First-principles data

As1 C2 S1 Sc4 in P-6m2 by r²SCAN → band centre from the Fermi level (filled shells, As 4p) -2.53 eV, electrons per atom (filled shells, S 3p) 4.8, band centre from the Fermi level (filled shells, S 3p) -3.78 eV
Ag1 Mn1 Zn3 in Cmcm by r²SCAN (remark: metallic, and in good metals electrons carry most of the heat) → bulk over shear modulus 1.87, longitudinal sound speed 4.61 km/s, transverse sound speed 2.58 km/s, mean sound speed 2.87 km/s, Debye temperature 348 K, minimum lattice thermal conductivity 0.90 W/(m K)
Ga1 Ir1 Mn1 Pt1 in I-4m2 by r2SCAN with spin–orbit coupling → orbital moments (spins along c, Mn) 0.053 μB
Ge4 La2 Ni3 Sn1 in P-4m2 by r²SCAN → electrons per atom (filled shells, La 5d) 2.3, band centre from the Fermi level (filled shells, La 5d) -2.95 eV, electrons per atom (filled shells, La 4f) 0.2, band centre from the Fermi level (filled shells, La 4f) -1.86 eV, electrons per atom (filled shells, Ni 3d) 8.9, band centre from the Fermi level (filled shells, Ni 3d) -1.98 eV
silver copper sulfide in Cmcm by r2SCAN+rVV10 → density 6.35 g/cm³, energy above competing phases 35 meV/atom, cohesive energy 3.62 eV/atom; vs measured: density 6.194 g/cm³ (stromeyerite, X-ray density)
BaFeCd2H8 in P-3m1 by HSE → calculated least direct gap 3.11 eV, calculated band gap with spin-orbit coupling 3.08 eV
Al3 Cu3 Sc2 Zr1 in Amm2 by r²SCAN → bulk modulus 114 GPa
WMo2TaO8 in P2/m, +2.25% shear strain between [100] and [001] by WC → density of states within about 0.4 eV of the Fermi level 0.429 states/eV per atom
pyrochlore Sc2Si2O7 in Fd-3m by r²SCAN → field gradient Vzz (Sc) -6.27 ×10²¹ V/m², field gradient's asymmetry (Sc) 0.00, quadrupole coupling size (Sc) 33.3 MHz, highest NQR line (Sc) 7.14 MHz, field gradient Vzz (Si) 0.29 ×10²¹ V/m², field gradient's asymmetry (Si) 0.00
F2 Mn1 Sb1 in R-3m by r2SCAN+U+rVV10 → states at the Fermi level per eV per atom of its element (Mn 3d) 0.002, states at the Fermi level per eV per atom of its element (Sb 5s) 0.040, states at the Fermi level per eV per atom of its element (Sb 5p) 0.81, states at the Fermi level per eV per atom of its element (F 2p) 0.004
Ba1 K2 O7 P2 in R32 by r²SCAN → energy above hull 71 meV/atom, cohesive energy 5.17 eV/atom, density 3.07 g/cm³
Cu6GeMoS8 in P63mc by r²SCAN → distance to the next valence band 0.00 eV